## Ba2Pt3AuGe4 (P-4m2)
DFT-r2SCAN results
lightness in the CIE L*a*b* color space: 81
CIELAB a*: 0.00
colour coordinate b*: 10
chroma in the CIE L*a*b* colour space: 10

## In₆IrGe₂ (P-62m)
DFT-r2SCAN results
lightness in the CIE L*a*b* color space: 87
CIELAB a*: 1
colour coordinate b*: 0.00
chroma in the CIE L*a*b* colour space: 1

## Bi₃Ir (Im-3)
r2SCAN+rVV10 results
lightness in the CIE L*a*b* color space: 81
CIELAB a*: 1
colour coordinate b*: 0.00
chroma in the CIE L*a*b* colour space: 1

## CoNi2 (I41/amd)
DFT-r2SCAN results
lightness in the CIE L*a*b* color space: 85
CIELAB a*: 1
colour coordinate b*: -1
chroma in the CIE L*a*b* colour space: 2

## In₅Ag₄Sr₂ (Fmmm)
DFT-r2SCAN results
lightness in the CIE L*a*b* color space: 83
CIELAB a*: -1
colour coordinate b*: 1
chroma in the CIE L*a*b* colour space: 2

## In₆Rh₅ (Immm)
DFT-r2SCAN results
lightness in the CIE L*a*b* color space: 75
CIELAB a*: 2
colour coordinate b*: 6
chroma in the CIE L*a*b* colour space: 7

## Au₄Mg₇Sr₃ (C2/m)
DFT-r2SCAN results
lightness in the CIE L*a*b* color space: 89
CIELAB a*: -1
colour coordinate b*: 4
chroma in the CIE L*a*b* colour space: 4

## L21 Zn₂AuAg
DFT-r2SCAN results
lightness in the CIE L*a*b* color space: 84
CIELAB a*: 23
colour coordinate b*: 8
chroma in the CIE L*a*b* colour space: 25

## Pt₃RhLa₄ (Pmm2)
DFT-r2SCAN results
lightness in the CIE L*a*b* color space: 75
CIELAB a*: 0.00
colour coordinate b*: 1
chroma in the CIE L*a*b* colour space: 1

## Au₂Ca₄N (I4/mmm)
DFT-r2SCAN results
lightness in the CIE L*a*b* color space: 72
CIELAB a*: -17
colour coordinate b*: 23
chroma in the CIE L*a*b* colour space: 29

## Zn₂PdCa (Cmcm)
DFT-r2SCAN results
lightness in the CIE L*a*b* color space: 88
CIELAB a*: -2
colour coordinate b*: 8
chroma in the CIE L*a*b* colour space: 8

## CuMg₃Si₂ (Pnma)
DFT-r2SCAN results
lightness in the CIE L*a*b* color space: 79
CIELAB a*: 2
colour coordinate b*: 6
chroma in the CIE L*a*b* colour space: 6